Simulation summary

formula & space group & case & method & remark & result \\
\hline
germanium triphosphide & R$\bar{3}$m & mobile electrons & HSE06+SOC & - & 900 K Seebeck coefficient when doped to 1e+18 carriers per cubic centimeter 8 uV/K; 900 K Seebeck coefficient when doped to 1e+19 carriers per cubic centimeter 8 uV/K; 900 K Seebeck coefficient when doped to 1e+20 carriers per cubic centimeter 8 uV/K; 900 K Seebeck coefficient when doped to 1e+21 carriers per cubic centimeter 10 uV/K \\
SrAuScTe$_3$ & P2$_1$/m & hole-type charge carriers & HSE06+SOC & - & 900 K Seebeck coefficient when doped to 1e+18 carriers per cubic centimeter 181 uV/K; 900 K Seebeck coefficient when doped to 1e+19 carriers per cubic centimeter 325 uV/K; 900 K Seebeck coefficient when doped to 1e+20 carriers per cubic centimeter 164 uV/K; 900 K Seebeck coefficient when doped to 1e+21 carriers per cubic centimeter 60 uV/K \\
Li$_2$B$_6$O$_9$F$_2$ & Cc & mobile electrons & r²SCAN+SOC & - & 900 K Seebeck coefficient when doped to 1e+18 carriers per cubic centimeter -582 uV/K; 900 K Seebeck coefficient when doped to 1e+19 carriers per cubic centimeter -385 uV/K; 900 K Seebeck coefficient when doped to 1e+20 carriers per cubic centimeter -196 uV/K; 900 K Seebeck coefficient when doped to 1e+21 carriers per cubic centimeter -39 uV/K \\
strontium amide & I4$_1$/amd & mobile electrons & r²SCAN+SOC & - & 900 K Seebeck coefficient when doped to 1e+18 carriers per cubic centimeter -541 uV/K; 900 K Seebeck coefficient when doped to 1e+19 carriers per cubic centimeter -344 uV/K; 900 K Seebeck coefficient when doped to 1e+20 carriers per cubic centimeter -162 uV/K \\
Mg$_2$B$_{24}$C & P$\bar{4}$n2 & hole-type charge carriers & HSE06+SOC & - & 900 K Seebeck coefficient when doped to 1e+18 carriers per cubic centimeter 756 uV/K; 900 K Seebeck coefficient when doped to 1e+19 carriers per cubic centimeter 557 uV/K; 900 K Seebeck coefficient when doped to 1e+20 carriers per cubic centimeter 360 uV/K; 900 K Seebeck coefficient when doped to 1e+21 carriers per cubic centimeter 165 uV/K \\
Ag2SnF6 & P42/mnm & holes & r²SCAN+SOC & The undoped crystal's own electrons and holes change the coefficient by 10 μV/K or more up to 10¹⁸ per cm³ at 900 K, and the second set's often at heavier doping and lower temperature too. Those values hang on the gap, and on giving electrons and holes the same relaxation time. r2SCAN usually makes a gap too narrow. HSE06 gives these bands a gap of 3.17 eV; The holes are so heavy that they may hop rather than move in bands, which the calculation assumes & 900 K Seebeck coefficient when doped to 1e+18 carriers per cubic centimeter 854 uV/K; 900 K Seebeck coefficient when doped to 1e+19 carriers per cubic centimeter 666 uV/K; 900 K Seebeck coefficient when doped to 1e+20 carriers per cubic centimeter 467 uV/K; 900 K Seebeck coefficient when doped to 1e+21 carriers per cubic centimeter 268 uV/K \\
NaCl·2H2O & P21/c & holes & HSE06+SOC & The holes are so heavy that they may hop rather than move in bands, which the calculation assumes & 900 K Seebeck coefficient when doped to 1e+18 carriers per cubic centimeter 890 uV/K; 900 K Seebeck coefficient when doped to 1e+19 carriers per cubic centimeter 691 uV/K; 900 K Seebeck coefficient when doped to 1e+20 carriers per cubic centimeter 493 uV/K; 900 K Seebeck coefficient when doped to 1e+21 carriers per cubic centimeter 295 uV/K \\
Mg$_2$TiTa$_2$N$_6$ & C2/m & mobile electrons & HSE06+SOC & - & 900 K Seebeck coefficient when doped to 1e+18 carriers per cubic centimeter -658 uV/K; 900 K Seebeck coefficient when doped to 1e+19 carriers per cubic centimeter -461 uV/K; 900 K Seebeck coefficient when doped to 1e+20 carriers per cubic centimeter -274 uV/K; 900 K Seebeck coefficient when doped to 1e+21 carriers per cubic centimeter -117 uV/K \\
sulvanite-type copper niobium selenide & - & mobile electrons & HSE06+SOC & - & 900 K Seebeck coefficient when doped to 1e+18 carriers per cubic centimeter -736 uV/K; 900 K Seebeck coefficient when doped to 1e+19 carriers per cubic centimeter -538 uV/K; 900 K Seebeck coefficient when doped to 1e+20 carriers per cubic centimeter -340 uV/K; 900 K Seebeck coefficient when doped to 1e+21 carriers per cubic centimeter -150 uV/K \\